Computed values

When the lanthanum palladium arsenide LaPd2As2 [I4/mmm] is calculated with PET-OMat-S (machine-learned potential), the unit cell volume is 199.2 Å³ and the number of atoms in the cell is 10.
When the barium gallium silicide BaGa3Si [I4mm] is calculated with PBEsol, the unit cell volume is 216.4 Å³ and the number of atoms in the cell is 10.
We ran SevenNet-0 (machine-learned potential) on Ca10N4SeS3 [P1] and found that its unit cell volume is 385.8 Å³ and its number of atoms in the cell is 18.
When the zinc bromide ZnBr2 [R-3m] is calculated with PBE+D3(BJ), the unit cell volume (hexagonal axes) is 226.6 Å³ and the number of formula units Z is 3.